DFT results

Task: estimate the r2SCAN meta-GGA result for amorphous Co0.71Sc0.08B0.21 alloy (remark: a learned potential made the glass).
Answer: density 7.537 g/cm³ and formation energy -0.054 eV/atom

Task: estimate the r2SCAN meta-GGA result for the palladium phosphide PdP2 in C2/c.
Answer: density 5.52 g/cm³, energy above competing phases -166 meV/atom and cohesive energy 4.12 eV/atom
In experiments on it, the density is 5.631 g/cm³ (monoclinic, single crystal, X-ray density, single-crystal X-ray diffraction).

Task: estimate the r2SCAN+D4 result for SbBrF2 in Pca21.
Answer: density 4.42 g/cm³ and energy above competing phases 29 meV/atom

Q: What does r2SCAN+rVV10 give for a-Ta0.6La0.24Al0.16O2.1 (remark: a learned potential made the glass)?
A: The density is 7.05 g/cm³.

Task: estimate the r2SCAN meta-GGA result for corundum-type Tl2O3.
Answer: density 10.54 g/cm³, energy above competing phases 23 meV/atom, cohesive energy 3.30 eV/atom and states at Fermi level 0.04 per eV per atom
Experiment gives Tl2O3 (Ia-3) a density of 10.3 g/cm³ (powder, O/Tl atomic ratio 1.52, activated at 300-400 C, pycnometry in toluene) and a cohesive energy of 3.12 eV per atom (heats of formation).

Q: What does r2SCAN meta-GGA give for Hg in P6/mmm?
A: The density is 12.62 g/cm³, the cohesive energy is 0.46 eV/atom and the states at Fermi level is 0.277 per eV per atom.
In the lab, Hg (rhombohedral, R-3m) shows a density of 14.24 g/cm³. In the lab, Hg (solid, R-3m) shows a cohesive energy of 68 kJ/mol.

Task: estimate the r2SCAN+U+rVV10 result for CoSnWO6 in P2.
Answer: density 7.53 g/cm³ and energy above competing phases 18 meV/atom

Q: What does r2SCAN meta-GGA give for the iridium germanide Ir4Ge5 in P-4c2?
A: The density is 12.9 g/cm³.

Q: What does r2SCAN meta-GGA give for the Ni-Pt compound Ni2Pt7 in P-31m?
A: The density is 18.79 g/cm³, the energy above competing phases is 1 meV/atom, the cohesive energy is 5.55 eV/atom and the states at Fermi level is 0.65 per eV per atom.

Task: estimate the r2SCAN meta-GGA result for the tantalum sulfide Ta3S4 in P63/m.
Answer: density 8.30 g/cm³, energy above competing phases 22 meV/atom, cohesive energy 6.24 eV/atom and states at Fermi level 0.44 per eV per atom

Task: estimate the r2SCAN meta-GGA result for CoSn2 in C2/m.
Answer: density 8.46 g/cm³

Q: What does DFT (PBEsol) give for the Li-Pt-In compound Li2PtIn in F-43m?
A: The density is 8.63 g/cm³ and the states at Fermi level is 0.35 per eV per atom.

Task: estimate the r2SCAN+rVV10 result for β-PbO2 in P42/mnm.
Answer: density 9.49 g/cm³, energy above competing phases -54 meV/atom, cohesive energy 3.96 eV/atom and states at Fermi level 0.04 per eV per atom
In experiments on it, the density is 9.37 g/cm³ (298 K) and the cohesive energy is 232.3 kcal/mol (rutile).

Q: What does r2SCAN meta-GGA give for Zr5CoIn3 in P63/mcm?
A: The density is 7.42 g/cm³, the energy above competing phases is 37 meV/atom, the cohesive energy is 4.83 eV/atom and the states at Fermi level is 0.89 per eV per atom.

Task: estimate the r2SCAN+rVV10 result for a-As0.16Te0.58Se0.26.
Answer: density 5.280 g/cm³, Young's modulus 17.491 GPa, mean coordination 2.310, mean bond length 2.662 Å and formation energy 0.078 eV/atom

Q: What does r2SCAN+rVV10 give for ordered Mg0.5Cd0.5Se in P-4m2?
A: The density is 4.50 g/cm³, the energy above competing phases is 14 meV/atom and the cohesive energy is 3.22 eV/atom.

Task: estimate the r2SCAN+U result for the lithium molybdenum oxide Li4MoO5 in C2/c.
Answer: density 3.35 g/cm³ and energy above competing phases -77 meV/atom

Q: What does r2SCAN meta-GGA give for a-Ta0.56Zr0.36N0.08 (remark: a learned potential made the glass)?
A: The density is 11.717 g/cm³, the mean coordination is 12.087, the mean bond length is 3.015 Å and the formation energy is -0.063 eV/atom.

Q: What does r2SCAN meta-GGA give for the copper phosphide CuP2 in P21/c?
A: The density is 4.35 g/cm³, the energy above competing phases is -23 meV/atom and the cohesive energy is 3.72 eV/atom.
In the lab, CuP2 (P21/c) shows a density of 4.2 g/cm³ (CuP2 type, 298 K).

Task: estimate the r2SCAN meta-GGA result for La2O in P4/mmm.
Answer: density 7.05 g/cm³, energy above competing phases 40 meV/atom, cohesive energy 5.57 eV/atom and states at Fermi level 0.99 per eV per atom

Task: estimate the r2SCAN meta-GGA result for LuAlO3 in P63cm.
Answer: density 7.43 g/cm³, energy above competing phases 62 meV/atom and cohesive energy 6.84 eV/atom
Measurements on LuAlO3 (perovskite, Pnma) find a density of 8.34 g/cm³ (single crystal).

Q: What does r2SCAN+rVV10 give for a-Sb0.46Se0.54 (remark: a learned potential made the glass)?
A: The density is 5.335 g/cm³, the Young's modulus is 19.219 GPa, the mean coordination is 2.580 and the formation energy is -0.153 eV/atom.

Q: What does r2SCAN+U give for the neodymium nickel manganese oxide Nd2NiMnO6 in C2/m?
A: The density is 7.29 g/cm³.

Task: estimate the r2SCAN+rVV10 result for K3C4S in R-3m.
Answer: density 1.73 g/cm³, energy above competing phases 54 meV/atom, cohesive energy 5.03 eV/atom and states at Fermi level 0.17 per eV per atom